Calculated properties

Compound & Symmetry & System & Theory & Remark & Result \\
\hline
B1 SrO & - & point defect N_O & r2SCAN with HSE06 band edges & - & zero phonon line (hole capture at charge -1) 2.59 eV; relaxation energy (hole capture at charge -1) 0.82 eV; mean phonon energy (hole capture at charge -1) 41 meV; lower bound on the Huang Rhys factor (hole capture at charge -1) 20.1; classical barrier to nonradiative capture (hole capture at charge -1) 0.95 eV; emission peak if radiative (hole capture at charge -1) 1.77 eV \\
HgCd2O3 & R-3m & point defect F_O, Wyckoff site 3b, x = 0, y = 0, z = 0.5, at equilibrium with the host's decomposition phases & r2SCAN with HSE06 band edges & further charges may be stable & formation energy with Fermi level in mid gap -0.60 eV \\